Cu₃TaTeSe₂S [Cm] by r2SCAN+rVV10 => cell volume (16 atoms) 360.2 Å³